DFT results

Formula & Space group & Functional & Remark & Mixing energy relative to InN and AlN in the Fm$\bar{3}$m structure [meV per atom] \\
\hline
Al$_{3}$InN$_{4}$ & Pm$\bar{3}$m, cubic & PBEsol+D3(BJ) & doubtful: it includes the strain energy of another functional's geometry & 249.6 \\